crystal	space group	case	functional	remark	result
cubic TaNiSi	F-43m	pressure: 10 GPa	HSE12s	-	computed band gap 0.0 eV
orthorhombic Sc7InS5	Cmcm	-	r2SCAN	-	electronic DOS at the Fermi energy 0.61 per eV per atom
orthorhombic Sr3AlSb3	Cmce	tellurium on the antimony site, 16g (0.16, 0.21, 0.62), in the defect's most favourable growth limit	r2SCAN+rVV10 with HSE06 band edges	further charges may be stable	defect formation energy of the +1 charge state for E_F at the valence band edge 0.02 eV; defect formation energy of the 0 charge state for E_F at the valence band edge 1.02 eV
triclinic CuGaBrCl3	P1	-	r2SCAN+rVV10 shifted to the HSE06 gap	-	refractive index n at 25° from [100] (λ = 589 nm) 1.85; n(589 nm) at 31° from the b axis 1.87; n(589 nm) at 67° from the b axis 1.91